Simulation summary

PBEsol+DMFT at 600 K with a fixed double counting, paramagnetic predicts that CaLuCo2C2 (P-4m2) (double counting: fixed, bands: pbesol, kelvin: 600) has a gap in the paramagnetic DMFT spectral function of 0.0 eV, a correlation-induced mass enhancement calculated with DMFT of 2.71, a Sommerfeld parameter γ per f.u. in dynamical mean-field theory (DMFT) of 43.8 mJ/(mol K²), a maximum persistent local magnetic moment along one axis in the paramagnetic state (DMFT) of 0.79 μ_B and a maximum DMFT instantaneous local moment √⟨m_z²⟩ of 1.55 μ_B.
DFT (r2SCAN) predicts that Au1 Na2 Np1 O6 (C2/m) has a dNN(Np–O) of 1.83 Å, a dNN(Au–O) of 1.98 Å and a dNN(Na–O) of 2.28 Å.